Calculated properties

Q: What does RPA@PBEsol give for orthorhombic WMn2Si (Ama2) (remark: doubtful: it includes the strain energy of another functional's geometry)?
A: The energy of mixing from Mn3Si and W3Si in the Pm-3n structure is 46.23 meV/atom.